Computed values

Ba2CaSb2 (space group No. 164)
functional: r2SCAN
mean electron mass: 0.40 m_e

BaZnO2 (space group No. 63), electron transport
functional: r²SCAN+SOC
Seebeck coefficient at 300 K (doping 1e+18 per cm³): -361 μV/K
Seebeck coefficient at 300 K (doping 1e+19 per cm³): -176 μV/K
Seebeck coefficient at 300 K (doping 1e+20 per cm³): -51 μV/K

GaAl2Sb3 (space group No. 9)
functional: r²SCAN+SOC
remark: The undoped crystal's own electrons and holes change the coefficient by 10 μV/K or more up to 10¹⁸ per cm³ at 900 K, and the second set's often at heavier doping and lower temperature too. Those values hang on the gap, and on giving electrons and holes the same relaxation time. r2SCAN usually makes a gap too narrow. HSE06 gives these bands a gap of 1.35 eV
undoped conductivity over relaxation time (600 K): 0.00029 ×10¹⁸ per Ω m s
undoped conductivity over relaxation time (900 K): 0.018 ×10¹⁸ per Ω m s

Hf3SiO (space group No. 63)
functional: r2SCAN
shear modulus: 101 GPa
Young's modulus: 253 GPa

Cu2MgGeSe4 (space group No. 121)
functional: r2SCAN
energy of formation: -0.58 eV/atom

KTlZrF6 (space group P-31c)
functional: r2SCAN
calculated least direct gap with spin-orbit coupling: 5.03 eV

RuPt5 (space group No. 12)
functional: r2SCAN
mean Bader charge (Ru): 0.48 e
mean Bader charge (Pt): -0.10 e

Y2SbO2 (space group No. 139)
functional: r2SCAN
absorption of a small sphere in water (400 to 700 nm): 26 μm²/μm³
absorption of a small sphere in water (700 to 1350 nm): 3.8 μm²/μm³